First-principles data

HSE03 run on WRu2Ni (space group P4/mmm) finished: unit cell volume (4 atoms) = 52.58 Å³
DFT-r2SCAN run on Al3Zn4AgBa2 (space group P-4m2) finished: cell volume V = 227.4 Å³, number of atoms in the cell = 10, volume per atom = 22.74 Å³
DFT-r2SCAN run on Ni4Ge3Te (space group Pmm2) finished: volume of the conventional unit cell (8 atoms) = 118.2 Å³
PET-OMat-S (machine-learned potential) run on Y2Co8GaAl (space group Cmmm) finished: unit-cell volume (24 atoms) = 342.4 Å³
AM05 run on Pt3YGe (space group P4mm) finished: unit cell volume (5 atoms) = 91.05 Å³
vdW-DF3-opt2 run on demicheleite-(Cl) (BiSCl) (space group Pnma) finished: unit cell volume (12 atoms) = 306.4 Å³
r²SCAN+rVV10 run on BiSnCs (space group Imm2) finished: cell volume V (Z = 4) = 498.5 Å³, volume per atom = 41.54 Å³
MACE-MPA-0 (machine-learned potential) run on Mg2Co3Pt3C2 (space group P-4m2) finished: unit cell volume = 125.4 Å³, number of atoms in the cell = 10, volume per atom = 12.54 Å³
DFT-r2SCAN run on Heusler Co2MnSi (space group Fm-3m) finished: conventional cell volume = 175.7 Å³, number of atoms in the cell = 16
DFT-PBEsol run on TlLa5Se3S (space group Cm) finished: unit cell volume = 559.9 Å³, number of formula units Z = 2
DFT-r2SCAN run on Th2URe2 (space group P4/mbm) finished: unit cell volume (10 atoms) = 233.3 Å³, volume per atom = 23.33 Å³
SG4 run on NbGa2PO8 (space group P-4) finished: conventional cell volume (12 atoms) = 224.1 Å³
DFT-r2SCAN run on Al32AsP31 (space group Pm) finished: unit cell volume = 1325 Å³, number of atoms in the cell = 64
DFT-r2SCAN run on AgNiCaGe (space group P4/nmm) finished: volume of the unit cell = 158.1 Å³, number of formula units Z = 2
DFT (LDA) run on HgSnS2 (space group P-4m2) finished: unit-cell volume (4 atoms) = 112.5 Å³
MACE-MPA-0 (machine-learned potential) run on Zn7Se6Te (space group R3m) finished: conventional cell volume (hexagonal axes, Z = 3) = 1032 Å³, volume per atom = 24.57 Å³
DFT-HSE06 run on NaZnPS4 (space group I-4) finished: unit cell volume = 342.3 Å³, number of formula units Z = 2
DFT-r2SCAN run on Cd3ZnSe2Te2 (space group Amm2) finished: unit cell volume = 484.2 Å³, number of atoms in the cell = 16
PET-OMat-S (machine-learned potential) run on GaAlCu6Zr4 (space group Fmm2) finished: unit cell volume (48 atoms) = 767.5 Å³, volume per atom = 15.99 Å³
PET-MAD-S 1.6+D3(BJ) (machine-learned potential) run on Mg5Hg2S4Se3 (space group R3m) finished: volume of the unit cell (hexagonal axes) = 1041 Å³, number of atoms in the cell = 42
DFT-HSE06 run on YSnSbO6 (space group P321) finished: conventional cell volume (Z = 3) = 344.0 Å³
DFT-r2SCAN run on Cu2ScAlO4 (space group P21/m) finished: unit cell volume (48 atoms) = 541.4 Å³
DFT-r2SCAN run on Mo3Mn3B8 (space group Pmm2) finished: volume of the conventional unit cell (14 atoms) = 124.2 Å³, volume per atom = 8.870 Å³
DFT (LDA) run on Bi2Te3 (space group R-3c) finished: cell volume V (hexagonal axes) = 1100 Å³, number of atoms in the cell = 30